Computed values

r2SCAN+rVV10 predicts that TlCuFe2S4 in Fmm2 has a magnetic moment of 0.00 μB per formula unit.
r²SCAN predicts that Sc2CoSi in Fm-3m, no. 225 has a magnetic moment of 0.00 μB per formula unit.
r²SCAN gives MgBeB2O5 in P21/c, no. 14 a magnetic moment of 0.00 μB per formula unit.
r²SCAN gives Y3ThBi4 in Cmmm a magnetic moment of 0.00 μB per formula unit.